r2SCAN+rVV10 predicts that monoclinic ordered ZrSe₁.₅S₁.₅ (Pm) (T = 600 K) has an a-axis lattice thermal conductivity of a single 100 nm grain of 2.4 W m-1 K-1, a lattice thermal conductivity κ_L of an individual 100 nm crystallite along the b axis of 5.2 W m-1 K-1 and a lattice thermal conductivity along the c axis within a single 100 nm grain of 0.39 W m-1 K-1.

r2SCAN+rVV10 gives monoclinic Mn₂SnS₆ (C2/m) (T = 300 K) an a-axis lattice thermal conductivity of a single 100 nm grain of 2.4 W m-1 K-1, a lattice thermal conductivity κ_L of an individual 100 nm crystallite along the b axis of 15 W m-1 K-1 and a lattice thermal conductivity along the c axis within a single 100 nm grain of 4.3 W m-1 K-1.

r²SCAN gives orthorhombic LiTbO₂ (Pnma) (T = 300 K) an a-axis lattice thermal conductivity of a single 100 nm grain of 3.0 W m-1 K-1, a lattice thermal conductivity κ_L of an individual 100 nm crystallite along the b axis of 5.1 W m-1 K-1 and a lattice thermal conductivity along the c axis within a single 100 nm grain of 2.5 W m-1 K-1.

r2SCAN+U predicts that Ba3Co2RuO9 (Cm) (at 600 K) has an a-axis lattice thermal conductivity of a single 100 nm grain of 1.9 W m-1 K-1, a lattice thermal conductivity κ_L of an individual 100 nm crystallite along the b axis of 1.9 W m-1 K-1 and a lattice thermal conductivity along the c axis within a single 100 nm grain of 2.1 W m-1 K-1.